Calculated properties

When ScCu2 (space group I4/mmm, #139) is calculated with r²SCAN, the Drude plasma frequency in the a direction is 5.0 eV and the ħω_p,c is 4.2 eV.
We ran r²SCAN on Hf6CoBi2 (space group P-62m, #189) and found that its Drude plasma frequency in the a direction is 1.7 eV and its ħω_p,c is 5.2 eV.
We ran r²SCAN on ZrTiN2 (space group R-3m, #166) and found that its ħΩ_p is 7.5 eV, its root mean square electron velocity on the Fermi surface is 0.77 ×10⁶ m/s, its electron–phonon coupling-weighted log-average phonon energy ħω_log is 30 meV, its coupling-weighted RMS phonon energy is 38 meV, its electron-phonon coupling constant λ times mean square phonon energy is 1200 meV² and its λ-weighted median phonon energy is 27 meV.
When Pt3In7 (space group Im-3m, #229) is calculated with r²SCAN, the ħΩ_p is 4.7 eV, the root mean square electron velocity on the Fermi surface is 0.92 ×10⁶ m/s, the electron–phonon coupling-weighted log-average phonon energy ħω_log is 10 meV, the coupling-weighted RMS phonon energy is 12 meV, the electron-phonon coupling constant λ times mean square phonon energy is 36 meV² and the λ-weighted median phonon energy is 10 meV.
When HfAuGa (space group P-6m2, #187) is calculated with r²SCAN, the ħΩ_p is 2.4 eV, the root mean square electron velocity on the Fermi surface is 0.34 ×10⁶ m/s, the density of states at the Fermi level for both spins is 0.35 per eV per atom, the electron–phonon mass-enhancement parameter λ is 0.33, the λ_tr is 0.30 and the phonon energy at 50% of the integrated transport EPC strength λ_tr is 11 meV.
We ran r²SCAN on dihafnium nitride (Hf2N) (space group P-3m1, #164) and found that its ħΩ_p is 4.2 eV, its root mean square electron velocity on the Fermi surface is 0.39 ×10⁶ m/s, its density of states at the Fermi level for both spins is 0.69 per eV per atom, its electron–phonon mass-enhancement parameter λ is 0.59, its λ_tr is 0.66 and its phonon energy at 50% of the integrated transport EPC strength λ_tr is 16 meV.
We ran r²SCAN on Y5GaSe4 (space group I4/m, #87) and found that its ħΩ_p is 3.8 eV, its root mean square electron velocity on the Fermi surface is 0.66 ×10⁶ m/s, its electron–phonon coupling-weighted log-average phonon energy ħω_log is 16 meV, its coupling-weighted RMS phonon energy is 18 meV, its electron-phonon coupling constant λ times mean square phonon energy is 91 meV² and its λ-weighted median phonon energy is 17 meV.
When Th2Pd (space group I4/mcm) is calculated with r²SCAN, the ħΩ_p is 3.9 eV, the root mean square electron velocity on the Fermi surface is 0.40 ×10⁶ m/s, the density of states at the Fermi level for both spins is 0.92 per eV per atom, the electron–phonon mass-enhancement parameter λ is 0.65, the λ_tr is 0.62 and the phonon energy at 50% of the integrated transport EPC strength λ_tr is 8.1 meV.
When YScAu4 (space group P4/mmm, #123) is calculated with PBEsol + SOC, the ħΩ_p is 4.3 eV, the root mean square electron velocity on the Fermi surface is 0.62 ×10⁶ m/s, the density of states at the Fermi level for both spins is 0.35 per eV per atom, the electron–phonon mass-enhancement parameter λ is 0.19, the λ_tr is 0.20 and the phonon energy at 50% of the integrated transport EPC strength λ_tr is 9.7 meV.
When ThAu2 (space group P6/mmm, #191) is calculated with PBEsol + SOC, the Drude plasma frequency in the a direction is 4.2 eV and the ħω_p,c is 5.0 eV.
When Y2Au3GaAl4 (space group P-4m2, #115) is calculated with r²SCAN, the ħΩ_p is 5.2 eV, the root mean square electron velocity on the Fermi surface is 0.76 ×10⁶ m/s, the density of states at the Fermi level for both spins is 0.35 per eV per atom, the electron–phonon mass-enhancement parameter λ is 0.42, the λ_tr is 0.43 and the phonon energy at 50% of the integrated transport EPC strength λ_tr is 12 meV.
We ran PBEsol on manganese distannide (MnSn2) (space group I4/mcm, #140) and found that its spin-resolved plasma frequency ω_p (each spin) is 2.0 eV, its DOS at E_F per spin channel is 0.28 per eV per atom, its electron–phonon coupling constant λ for each spin channel is 0.39 and its transport EPC parameter in each spin channel is 0.39.
We ran PBEsol + SOC on HfTiN2 (space group I4_1/amd, #141) and found that its ħΩ_p is 7.5 eV, its root mean square electron velocity on the Fermi surface is 0.76 ×10⁶ m/s, its density of states at the Fermi level for both spins is 0.38 per eV per atom, its electron–phonon mass-enhancement parameter λ is 0.83, its λ_tr is 1.11 and its phonon energy at 50% of the integrated transport EPC strength λ_tr is 23 meV.
We ran r²SCAN on Sc8As4PS3 (space group R-3m, #166) and found that its ħΩ_p is 4.4 eV, its root mean square electron velocity on the Fermi surface is 0.69 ×10⁶ m/s, its density of states at the Fermi level for both spins is 0.30 per eV per atom, its electron–phonon mass-enhancement parameter λ is 0.25, its λ_tr is 0.31 and its phonon energy at 50% of the integrated transport EPC strength λ_tr is 27 meV.
We ran PBEsol + SOC on Ir2B3 (space group P6_3/mmc, #194) and found that its ħΩ_p is 4.0 eV, its root mean square electron velocity on the Fermi surface is 0.54 ×10⁶ m/s, its density of states at the Fermi level for both spins is 0.22 per eV per atom, its electron–phonon mass-enhancement parameter λ is 0.66, its λ_tr is 0.80 and its phonon energy at 50% of the integrated transport EPC strength λ_tr is 11 meV.
When Y3Rh3Ga8 (space group Immm, #71) is calculated with r²SCAN, the ħΩ_p is 3.1 eV, the root mean square electron velocity on the Fermi surface is 0.35 ×10⁶ m/s, the electron–phonon coupling-weighted log-average phonon energy ħω_log is 14 meV, the coupling-weighted RMS phonon energy is 17 meV, the electron-phonon coupling constant λ times mean square phonon energy is 150 meV² and the λ-weighted median phonon energy is 14 meV.
When SrMgIr2Si (space group P4/nmm, #129) is calculated with r²SCAN, the ħΩ_p is 3.5 eV, the root mean square electron velocity on the Fermi surface is 0.63 ×10⁶ m/s, the electron–phonon coupling-weighted log-average phonon energy ħω_log is 17 meV, the coupling-weighted RMS phonon energy is 25 meV, the electron-phonon coupling constant λ times mean square phonon energy is 91 meV² and the λ-weighted median phonon energy is 15 meV.
When Sr2AlSi3 (space group Imm2, #44) is calculated with r²SCAN, the ħΩ_p is 3.9 eV, the root mean square electron velocity on the Fermi surface is 0.63 ×10⁶ m/s, the density of states at the Fermi level for both spins is 0.35 per eV per atom, the electron–phonon mass-enhancement parameter λ is 0.50, the λ_tr is 0.52 and the phonon energy at 50% of the integrated transport EPC strength λ_tr is 19 meV.
When Ti5CN4 (space group Immm, #71) is calculated with r²SCAN, the ħΩ_p is 6.7 eV, the root mean square electron velocity on the Fermi surface is 0.66 ×10⁶ m/s, the electron–phonon coupling-weighted log-average phonon energy ħω_log is 35 meV, the coupling-weighted RMS phonon energy is 44 meV, the electron-phonon coupling constant λ times mean square phonon energy is 1300 meV² and the λ-weighted median phonon energy is 33 meV.
We ran PBEsol + SOC on TiTaB2 (space group Amm2, #38) and found that its ħΩ_p is 4.8 eV, its root mean square electron velocity on the Fermi surface is 0.49 ×10⁶ m/s, its density of states at the Fermi level for both spins is 0.40 per eV per atom, its electron–phonon mass-enhancement parameter λ is 0.28, its λ_tr is 0.30 and its phonon energy at 50% of the integrated transport EPC strength λ_tr is 36 meV.
We ran r²SCAN on Sc2PdCuGa4 (space group Amm2) and found that its ħΩ_p is 3.4 eV, its root mean square electron velocity on the Fermi surface is 0.48 ×10⁶ m/s, its electron–phonon coupling-weighted log-average phonon energy ħω_log is 16 meV, its coupling-weighted RMS phonon energy is 19 meV, its electron-phonon coupling constant λ times mean square phonon energy is 96 meV² and its λ-weighted median phonon energy is 18 meV.
We ran r²SCAN on Zr8RhPd3 (space group P4/mmm, #123) and found that its ħΩ_p is 4.0 eV, its root mean square electron velocity on the Fermi surface is 0.42 ×10⁶ m/s, its electron–phonon coupling-weighted log-average phonon energy ħω_log is 12 meV, its coupling-weighted RMS phonon energy is 14 meV, its electron-phonon coupling constant λ times mean square phonon energy is 100 meV² and its λ-weighted median phonon energy is 10 meV.
When cubic double perovskite Ba2YIrO6 is calculated with PBEsol, the ω_p for minority-spin electrons is 1.9 eV, the minority-spin density of states at the Fermi level is 0.31 per eV per atom, the spin-resolved e-ph coupling parameter λ (minority spin) is 0.26 and the λ_tr (minority spin) is 0.28.
We ran r²SCAN on TmZn12 (space group I4/mmm, #139) and found that its ħΩ_p is 6.0 eV, its root mean square electron velocity on the Fermi surface is 1.09 ×10⁶ m/s, its electron–phonon coupling-weighted log-average phonon energy ħω_log is 12 meV, its coupling-weighted RMS phonon energy is 15 meV, its electron-phonon coupling constant λ times mean square phonon energy is 65 meV² and its λ-weighted median phonon energy is 12 meV.